compound  symmetry  theory  result
Mg$_2$Ni$_2$Y$_3$  Cmmm, No. 65  r2SCAN  mean Bader basin volume (Y) 20.1 Å³; mean Bader basin volume (Mg) 26.5 Å³; mean Bader basin volume (Ni) 23.4 Å³
MgRh$_3$Zn$_4$  P4/mmm, No. 123  r2SCAN  mean Bader basin volume (Mg) 5.4 Å³; mean Bader basin volume (Rh) 18.1 Å³; mean Bader basin volume (Zn) 12.8 Å³
Cs$_2$MnRhS$_4$  C2/c, No. 15  r2SCAN+rVV10  mean Bader basin volume (Cs) 36.0 Å³; mean Bader basin volume (Mn) 11.0 Å³; mean Bader basin volume (Rh) 18.1 Å³; mean Bader basin volume (S) 30.3 Å³
Fe$_6$PdRh  Cmmm, No. 65  r2SCAN  mean Bader basin volume (Fe) 11.5 Å³; mean Bader basin volume (Rh) 16.6 Å³; mean Bader basin volume (Pd) 16.5 Å³
Al$_3$C$_3$Hf$_4$Ta$_2$  C2/c, No. 15  r2SCAN  mean Bader basin volume (Hf) 13.9 Å³; mean Bader basin volume (Ta) 15.6 Å³; mean Bader basin volume (Al) 21.1 Å³; mean Bader basin volume (C) 12.6 Å³
CuHo₂KSe₄  Cmcm  r2SCAN+rVV10  mean Bader basin volume (K) 19.8 Å³; mean Bader basin volume (Ho) 15.9 Å³; mean Bader basin volume (Cu) 14.3 Å³; mean Bader basin volume (Se) 33.0 Å³
BaBi(SeO3)2Cl  Cmc21  r2SCAN  mean Bader basin volume (Ba) 23.8 Å³; mean Bader basin volume (Bi) 18.8 Å³; mean Bader basin volume (Se) 14.1 Å³; mean Bader basin volume (Cl) 30.0 Å³; mean Bader basin volume (O) 14.0 Å³
Au$_3$O$_2$Rb$_5$  Pbam, No. 55  r2SCAN+rVV10  mean Bader basin volume (Rb) 26.8 Å³; mean Bader basin volume (Au) 40.8 Å³; mean Bader basin volume (O) 16.4 Å³